At the TM level, In2PtSc (I4/mmm, no. 139) (remark: doubtful) shows a DOS within ~0.2 eV of EF of 0.516 states/eV per atom.
At the optPBE-vdW level, BiRuNaSbO6 (R3, no. 146) shows a DOS within ~0.2 eV of EF of 0.479 states/eV per atom, a degree of spin polarisation around EF of -98.77 % and a maximum atom-resolved spin moment of 0.785 Bohr magnetons.
At the DFT-PBEsol level, the Al3PdSc3Si2 (10-10) surface (P-62m, no. 189) (5.7 Å thick) shows a DOS within ~0.2 eV of EF of 0.419 states/eV per atom.
According to DFT (r2SCAN), Ta2Ge (I4/mmm, no. 139) (in the unit cell of Ta2Sn) has a DOS within ~0.2 eV of EF of 0.416 states/eV per atom, an average vF of 5.584 10⁵ m/s, a shear modulus (VRH average) of 67.60 GPa, a VRH Young's modulus of 170.3 GPa, a C11 of 204.8 GPa and a C12 of 77.20 GPa.
At the DFT-PBEsol level, the (10-10) surface of kotulskite (PdTe) (P63/mmc) (3.6 Å film) shows a DOS within ~0.2 eV of EF of 0.620 states/eV per atom.
At the DFT-PBEsol level, PdLaAs (I4_1md, no. 109) shows a DOS within ~0.2 eV of EF of 0.490 states/eV per atom, a shear modulus (VRH average) of 36.88 GPa, a VRH Young's modulus of 99.09 GPa, a C11 of 151.4 GPa, a C12 of 75.92 GPa and a C13 of 76.89 GPa.
At the MN15-L level, Ag2PdSe (Cmcm, no. 63) shows a DOS within ~0.2 eV of EF of 0.116 states/eV per atom.
According to LAK, AlFeGe (P4/nmm, no. 129) (+6.75% [110]/[001] shear strain) has a DOS within ~0.2 eV of EF of 0.475 states/eV per atom.